TaV2MoP4 [Pmm2]
functional: DFT (LDA)
volume of the conventional unit cell (8 atoms): 109.6 Å³

Hf3C2N [C2/m]
functional: DFT (r2SCAN)
volume of the conventional unit cell: 145.8 Å³
number of formula units Z: 2

Ca4Ga6O13 [I-43m]
functional: DFT-PBEsol
volume of the conventional unit cell: 722.9 Å³
number of formula units Z: 2
volume per atom: 15.71 Å³

Zr4SiC2P [P-6m2]
functional: DFT-PBEsol
volume of the conventional unit cell (8 atoms): 124.7 Å³
volume per atom: 15.59 Å³

Sc2Pt4InGe [Amm2]
functional: DFT (r2SCAN)
volume of the conventional unit cell (16 atoms): 281.1 Å³

Y4TaN5 [I4]
functional: r2SCAN+rVV10
volume of the conventional unit cell: 271.4 Å³
number of formula units Z: 2

Zn2CuAu2Hf [C2/m]
functional: HSEsol
volume of the conventional unit cell: 191.7 Å³
number of formula units Z: 2
volume per atom: 15.97 Å³

Al3N2Sb [P3m1]
functional: DFT-PBE
volume of the conventional unit cell: 93.95 Å³
number of atoms in the cell: 6

B2PN [P-4m2]
functional: GFN1-xTB (tight binding)
volume of the conventional unit cell: 35.47 Å³
number of formula units Z: 1

Fe4NbHf [F-43m]
functional: DFT-PBE
volume of the conventional unit cell: 327.3 Å³
number of formula units Z: 4

Lu2TeSIBr [P21/m]
functional: hybrid DFT (HSE06)
volume of the conventional unit cell: 465.0 Å³
number of formula units Z: 2

MnAu2GeSe4 [I-42m]
functional: PET-OMat-S (machine-learned potential)
volume of the conventional unit cell: 413.1 Å³
number of atoms in the cell: 16

K2CaMgAs2 [P-4m2]
functional: LAK
volume of the conventional unit cell: 179.7 Å³
number of formula units Z: 1

3R-silver indium oxide
functional: revPBE
volume of the conventional unit cell (hexagonal axes): 188.8 Å³
number of formula units Z: 3

MgCd3Se2Te2 [P3m1]
functional: PET-OMat-S (machine-learned potential)
volume of the conventional unit cell: 260.8 Å³
number of formula units Z: 1

Sn6AsP5 [Cm]
functional: rVV10
volume of the conventional unit cell (Z = 2): 651.5 Å³
volume per atom: 27.14 Å³

arsenic triselenide [Pnma]
functional: rev-vdW-DF2
remark: doubtful: it relaxed to a cell whose proportions differ from the given one's by over 8%
volume of the conventional unit cell: 501.6 Å³
number of formula units Z: 4

ThCr2Si2-type SrCo2Si2 [I4/mmm]
functional: PET-OMAD-S (machine-learned potential)
volume of the conventional unit cell: 158.7 Å³
number of formula units Z: 2

Bi2HgAgSr2 [P3m1]
functional: DFT (r2SCAN)
volume of the conventional unit cell: 380.9 Å³
number of atoms in the cell: 12

Al2Lu2SrO7 [I4/mmm]
functional: PBE0
volume of the conventional unit cell: 259.9 Å³
number of formula units Z: 2

TiO(OH)2·H2O [Cm]
functional: r2SCAN+rVV10
volume of the conventional unit cell (Z = 4): 350.3 Å³

monoclinic CsSnCl3 [P21/c]
functional: DFT (r2SCAN)
volume of the conventional unit cell: 707.4 Å³
number of atoms in the cell: 20

mercury tungstate [I41/a]
functional: hybrid DFT (HSE06)
volume of the conventional unit cell (Z = 4): 316.1 Å³

Hf3In4O12 [R3]
functional: DFT-PBE
volume of the conventional unit cell (hexagonal axes): 717.1 Å³
number of formula units Z: 3